First-principles data

AlNaP2S6 [Fdd2] was studied in r²SCAN, where its electron-phonon coupling λ with 0.1 holes per atom in r2SCAN equals 0.57, its logarithmic mean energy of the phonons that couple with 0.1 holes per atom in r2SCAN equals 16.3 meV, its superconducting temperature by anisotropic theory with 0.1 holes per atom in r2SCAN equals 3.1 K and its superconducting temperature with 0.1 holes per atom in r2SCAN equals 3.0 K.

Ir2ZrIn [I4/mmm] was studied in r²SCAN, where its colour CIELAB (L*) equals 76, its colour CIELAB (a*) equals 0.00, its colour CIELAB (b*) equals -3 and its colour CIELAB (C*) equals 3.

Within PET-OMat-S (machine-learned potential), ordered Ga0.5Al0.5As0.5Sb0.5 [R3m] (shear strain of +1.5% between the [11-20] and [0001] directions) is found to have a lowest optical phonon at the zone centre (negative if imaginary) of 38.44 cm⁻¹.

ordered Sr0.5Ca0.5TiO3 [Cmcm] was studied in r²SCAN (remark: has imaginary modes; without LO-TO splitting), where its top optical phonon equals 823 cm-1.

ordered Hg0.5Zn0.5GeP2 [I-42m] was studied in HSE, where its volume equals 21.2 Å³/atom.

Within r²SCAN, CaPd4ZnSb2 [R-3m] is found to have a resistivity times mean free path along worst axis of 46.0 ×10⁻¹⁶ Ω m².

Within r2SCAN+rVV10, Mg2CdZnS4 [I-42m] is found to have a density of 3.31 g/cm³, an energy above competing phases of 36 meV/atom and a cohesive energy of 3.62 eV/atom.

Within r²SCAN, AlGa5Mg6 [Immm] is found to have a unscreened plasma energy of free electrons of 8.36 eV, a least unscreened plasma energy over polarisations of 7.58 eV, a lowest plasmon of 13.24 eV, a plasmonic quality −ε1/ε2 at 633 nm of 0.70, a sunlight absorbed by an opaque piece of 18 % and a daylight through a 10 nm film of 15 %.

TiYZn4 [F-43m] was studied in r²SCAN, where its colour CIELAB (L*) equals 75, its colour CIELAB (a*) equals -2, its colour CIELAB (b*) equals 6 and its colour CIELAB (C*) equals 6.

Fe2Ge2U [I4/mmm] was studied in GGA-PBEsol (remark: doubtful), where its density equals 10.93 g/cm³, its mean distance to the nearest neighbour equals 2.452 Å, its lattice constant a equals 3.986 Å, its lattice constant c equals 9.469 Å and its mean distance from the Fe site to its 4 nearest neighbours equals 2.297 Å. Experiment gives it a = 4.024, c = 9.964 Å (ThCr2Si2 type).

Within rVV10, S8SnV2W [P2/m] is found to have a volume of 19.7 Å³/atom.

Within r²SCAN, Hf6NiTe2 [P-62m] is found to have a mean Bader basin volume (Hf) of 17.7 Å³, a mean Bader basin volume (Ni) of 19.6 Å³ and a mean Bader basin volume (Te) of 28.9 Å³.

Within r2SCAN+SOC, conduction electrons in Bi2OS2 [Cmc21] (remark: The undoped crystal's own electrons and holes change the coefficient by 10 μV/K or more up to 10¹⁸ per cm³ at 900 K, and the second set's often at heavier doping and lower temperature too. Those values hang on the gap, and on giving electrons and holes the same relaxation time. r2SCAN usually makes a gap too narrow. HSE06 gives these bands a gap of 1.29 eV) is found to have a highest power factor over relaxation time (300 K) of 4.3 ×10¹⁰ W/(m K² s), a highest power factor over relaxation time (600 K) of 15 ×10¹⁰ W/(m K² s) and a highest power factor over relaxation time (900 K) of 27 ×10¹⁰ W/(m K² s).

a (110)-oriented ordered Mg0.5Zn0.5Ag surface [Fm-3m] (9.0 Å slab) was studied in vdW-DF3-opt2, where its work function equals 4.54 eV.

Within r2SCAN+U, BiCoO6RuSr [Pc] is found to have a mean Bader basin volume (Sr) of 15.5 Å³, a mean Bader basin volume (Bi) of 17.2 Å³, a mean Bader basin volume (Co) of 8.9 Å³, a mean Bader basin volume (Ru) of 9.8 Å³ and a mean Bader basin volume (O) of 12.1 Å³.

Within r2SCAN+rVV10, FrPbSb [C2/m] is found to have a states at the Fermi level of 0.12 per eV per atom.

a (100)-oriented ordered In0.6Ga0.4P surface [I-4m2] (4.0 Å slab) was studied in r²SCAN, where its computed smallest direct gap equals 1.685 eV.

CoF4FrO2Ta [C2] was studied in r2SCAN+U, where its energy above hull equals 0.0 meV/atom, its density equals 6.35 g/cm³ and its formation energy with spin-orbit coupling equals -2.960 eV/atom.

Ba2H8O8Sn [P21/c] was studied in r²SCAN, where its hole mass (at 9° from c) equals 8.2 m_e, its hole mass (along b) equals 9.9 m_e and its hole mass (at 9° from the normal to the bc plane) equals 25 m_e.

Within r2SCAN with HSE06 band edges, interstitial O in K2CdO2 [Pbcn] is found to have a transition level above valence band (0/-1) of 2.32 eV, a transition level below conduction band (0/-1) of 0.41 eV, a transition level above valence band (-1/-2) of 2.49 eV and a transition level below conduction band (-1/-2) of 0.24 eV.

Within r²SCAN, a (100)-oriented half-Heusler CoSbV surface is found to have a surface energy of 1.44 J/m2.

As2Cs3O8Sr [C2/m] was studied in HSE, where its sizes of the largest moments within atomic spheres (O) equals 0.40 μB.

Within HSE, a slab cut parallel to the (110) plane of Al5RhRu4 (approximately 9 Å thick, {310} in cubic notation, with indium replacing the outermost aluminum) is found to have a work function of 3.97 eV.

AgHgY2 [Fm-3m] was studied in r²SCAN, where its interband ε2 (3 eV) equals 9.3 and its interband ε2 (5 eV) equals 4.3.